Simulation summary

## Li₃YZr₃Ni₄In₃Bi (R3m, rhombohedral), temperature: 300
Boltzmann equation in PET-OMat, on a structure that the potential relaxed and DFT didn't results
mean lattice thermal conductivity at 300 K by the Boltzmann equation in a learned potential: 4.06 W/(m K)
lattice thermal conductivity in its best direction at 300 K by the Boltzmann equation in a learned potential: 4.13 W/(m K)
lattice thermal conductivity in its worst direction at 300 K by the Boltzmann equation in a learned potential: 4.03 W/(m K)
ratio of the best direction's lattice thermal conductivity to the worst's at 300 K by the Boltzmann equation in a learned potential: 1.02
mean lattice thermal conductivity with one isotope of each element at 300 K by the Boltzmann equation in a learned potential: 4.17 W/(m K)
mean width of the phonons, as a share of their frequency, at 300 K by the Boltzmann equation in a learned potential: 0.75 %

## Cu3GeO4 (C2/c), temperature: 300
Boltzmann equation in PET-OMat, on a structure that the potential relaxed and DFT didn't results
mean lattice thermal conductivity at 300 K by the Boltzmann equation in a learned potential: 1.72 W/(m K)
lattice thermal conductivity in its best direction at 300 K by the Boltzmann equation in a learned potential: 2.34 W/(m K)
lattice thermal conductivity in its worst direction at 300 K by the Boltzmann equation in a learned potential: 1.23 W/(m K)
ratio of the best direction's lattice thermal conductivity to the worst's at 300 K by the Boltzmann equation in a learned potential: 1.89
mean lattice thermal conductivity with one isotope of each element at 300 K by the Boltzmann equation in a learned potential: 1.72 W/(m K)
mean width of the phonons, as a share of their frequency, at 300 K by the Boltzmann equation in a learned potential: 5.35 %